Calculated properties

When IrCo4 (I4/m) is calculated with PBEsol+DMFT, the electronic heat capacity coefficient γ is 42.415 mJ/(mol K²).
When Hf3ZrCN3 (Pm-3m) is calculated with PET-OMAD-S (machine-learned potential), the lowest optical phonon at the zone centre (negative if imaginary) is 149.6 cm⁻¹, the mean linear thermal expansion coefficient at 300 K is 6.553 10⁻⁶/K, the mean Grüneisen parameter at 300 K is 1.784, the heat capacity at constant pressure at 300 K is 156.56 J/(mol K) and the entropy at 298.15 K is 164.96 J/(mol K).
When Y3Ni2Zn9 (Immm) is calculated with r2SCAN meta-GGA, the energy above hull is 35 meV/atom, the cohesive energy is 2.87 eV/atom, the states at Fermi level is 0.59 per eV per atom, the unenhanced Sommerfeld coefficient is 19.5 mJ/(mol K²) and the density is 6.89 g/cm³.
We ran r2SCAN meta-GGA on KMnIrP2 (I-4m2) and found that its energy above hull is 50 meV/atom, its cohesive energy is 4.26 eV/atom, its states at Fermi level is 0.27 per eV per atom, its unenhanced Sommerfeld coefficient is 3.15 mJ/(mol K²), its density is 5.83 g/cm³ and its formation energy with spin-orbit coupling is -0.664 eV/atom.
We ran r2SCAN+U on CaBiNiO(PO4)2 (Pnma) and found that its energy above hull is 92 meV/atom, its states at Fermi level is 0.11 per eV per atom, its unenhanced Sommerfeld coefficient is 3.8 mJ/(mol K²) and its density is 4.74 g/cm³.
We ran r2SCAN meta-GGA on Y6PSe2S3 (C2/m) and found that its energy above hull is 11 meV/atom, its cohesive energy is 5.66 eV/atom, its states at Fermi level is 0.37 per eV per atom, its unenhanced Sommerfeld coefficient is 10.6 mJ/(mol K²) and its density is 5.07 g/cm³.
When MgGe2 (R-3m) is calculated with r2SCAN meta-GGA, the energy above hull is 127 meV/atom, the cohesive energy is 3.20 eV/atom, the states at Fermi level is 0.25 per eV per atom, the unenhanced Sommerfeld coefficient is 1.77 mJ/(mol K²) and the density is 4.53 g/cm³.
When a-La21.6Al18.4O60 is calculated with r2SCAN+rVV10 (remark: a learned potential made the glass), the vibrational entropy at 300 K is 2.51 k_B per atom and the zero-point energy is 68.0 meV/atom.